Calculated properties

At the r2SCAN level, the Si–vacancy complex (Si_Hf–V_Zr) in HZO (Pc) (ordered alloy) (remark: Si_Hf–v_Zr(0) can rearrange into a lower defect; the host may rearrange around Si_Hf–v_Zr(0); Si_Hf–v_Zr can rearrange into a lower defect; v_Zr(0) can rearrange into a lower defect; the host may rearrange around v_Zr(0); v_Zr can rearrange into a lower defect) shows a binding energy (positive if they attract) (Si_Hf(0) + v_Zr(0) → Si_Hf–v_Zr(0)) of 0.74 eV. According to PBE0, the La–Sn complex (La_Hf–Sn_Hf) in baddeleyite-type hafnium oxide (remark: the host may rearrange around La_Hf–Sn_Hf(+1); the host may rearrange around La_Hf(+1)) has a binding energy (positive if they attract) (La_Hf(+1) + Sn_Hf(0) → La_Hf–Sn_Hf(+1)) of 0.41 eV. According to HSE06, the Mg–vacancy complex (Mg_Ga–V_Ga) in alpha-gallium nitride (remark: Mg_Ga–v_Ga(-4) may not be converged; Mg_Ga–v_Ga can rearrange into a lower defect) has a binding energy (positive if they attract) (Fermi level at the conduction band's bottom) of -1.44 eV. At the r2SCAN level, the Cl–vacancy complex (Cl_O–V_O) in corundum (alumina) (remark: the host may rearrange around Cl_O–v_O(-2); a lower state of Cl_O–v_O(-2) may be missing; the host may rearrange around Cl_O(-1)) shows a binding energy (positive if they attract) (Cl_O(-1) + v_O(-1) → Cl_O–v_O(-2)) of 2.20 eV. According to r2SCAN, Al on Ga's site next to Al on Ga's site in InGaZnO4 (P2/m) (an ordered alloy) has a binding energy (positive if they attract) (Al_Ga(0) + Al_Ga(0) → Al_Ga–Al_Ga(0)) of 0.00 eV. According to HSE06, the Ga–Co complex (Ga_Si–Coᵢ) in diamond cubic silicon has a binding energy (positive if they attract) (Fermi level at the valence band's top) of 0.59 eV, a binding energy (positive if they attract) (Fermi level at mid-gap) of 0.59 eV, a binding energy (positive if they attract) (Fermi level at the conduction band's bottom) of 0.53 eV and a binding energy (positive if they attract) (between neutral defects) of 1.68 eV.